Ge4SnSiN8 [P1] by SevenNet-0 (machine-learned potential) -> unit-cell volume 166.9 Å³, number of formula units Z 1, volume per atom 11.92 Å³
NaAg2VS3Se [Cm] by DFT-PBEsol -> conventional cell volume 476.7 Å³, number of formula units Z 2
Pd4InGa5 [Cm] by PET-OMat-S (machine-learned potential) -> volume of the unit cell 352.5 Å³, number of formula units Z 2
intermetallic MnFe3Co10 [Pm] by MACE-MPA-0 (machine-learned potential) -> unit cell volume (14 atoms) 155.5 Å³
intermetallic Hf2NbFe [Amm2] by DFT (r2SCAN) -> volume of the conventional unit cell (Z = 38) 2807 Å³, volume per atom 18.47 Å³
Zn4Se3S [P-43m] by DFT-PBE -> conventional cell volume 181.7 Å³, number of formula units Z 1, volume per atom 22.71 Å³
B2 TiOs [Pm-3m] by PET-OMat (a learned potential that was trained on PBE), at its own relaxed structure and not DFT's -> volume of the unit cell 29.66 Å³, number of formula units Z 1
L12 Mn3Sb [Pm-3m] by r²SCAN+rVV10 -> volume of the conventional unit cell 65.58 Å³, number of formula units Z 1, volume per atom 16.40 Å³
B2 MgAu [Pm-3m] by DFT-PBEsol -> conventional cell volume 34.53 Å³, number of formula units Z 1
intermetallic TaZrCrMo3 [R3m] by r²SCAN+rVV10 -> cell volume V (hexagonal axes, 18 atoms) 299.7 Å³
CrCo4Si2 [Pnma] by DFT-PBE -> cell volume 305.8 Å³, number of formula units Z 4, volume per atom 10.92 Å³
Y2SbTe [R3m] by rSCAN -> volume of the conventional unit cell (hexagonal axes, Z = 3) 360.2 Å³
BeAl2O4 [Pnma] by PBE0 -> unit cell volume 226.8 Å³, number of atoms in the cell 28
tetragonal LaSeF by DFT-PBEsol -> unit cell volume (Z = 2) 119.4 Å³, volume per atom 19.91 Å³
rutile SnO2 by DFT (LDA) -> volume of the unit cell (Z = 2) 70.34 Å³
YRuPtGe2 (yttrium ruthenium platinum germanide) [I-4m2] by DFT (r2SCAN) -> volume of the unit cell (Z = 2) 177.0 Å³